Computed values

At the r2SCAN level, AlCuZn (Pnma, No. 62) shows a computed bandgap energy of 0.00 eV.

According to r2SCAN, Ag6AlMg12 (R-3, No. 148) has a computed bandgap energy of 0.00 eV.

According to HSE06, Mg2OSc6 (Fm-3m, No. 225) (-4.5% biaxial strain in the (110) plane) has a computed bandgap energy of 0.00 eV.

According to PBEsol, AgFe2GaTe4 (Fmm2, No. 42) (remark: not the ground state) has a computed bandgap energy of 0.00 eV.

According to HSE06, RuPdInGa (Pmmm) has a computed bandgap energy of 0.00 eV.

At the HSE06 level, CaGeMgO4 olivine shows a computed bandgap energy of 5.53 eV.

At the r2SCAN level, HfZrAu6 (Pmm2) shows a computed bandgap energy of 0.00 eV.

At the r²SCAN+rVV10 level, VPt2Sb3 (P63/mmc) shows a computed bandgap energy of 0.00 eV.

At the HSE06 level, P2Pb2S6 (P2_1/c, No. 14) shows a computed bandgap energy of 2.94 eV. When P2Pb2S6 (P21/c) is measured, the band gap is 2.57 eV.

According to HSE06, AsIn5P3Sb (Cm, No. 8) (+2.25% biaxial strain in the (001) plane) has a computed bandgap energy of 0.54 eV.

According to HSE06, C53Ti (F-43m, No. 216) has a computed bandgap energy of 3.84 eV.

At the PBEsol+DMFT level, Ni2Ru3Y (P6/mmm, No. 191) shows a computed bandgap energy of 0.00 eV.